First-principles data

We ran DFT (r2SCAN) on La2Sc3Ni5 [P21/m, #11] and found that its unit cell volume (40 atoms) is 738.4 Å³.